formula & space group & functional & result \\
\hline
AgCs$_2$F$_6$Y & No. 225 & r²SCAN & electron density of states mass 0.54 m_e; effective density of conduction states at 300 K 1e+19 per cm³; distance to the next conduction band 2.23 eV; hole mass 4.4 m_e; hole density of states mass 21 m_e; effective density of valence states at 300 K 2.5e+21 per cm³ \\
Sr4As2O & I4/mmm & r2SCAN+rVV10 & bulk modulus 53 GPa \\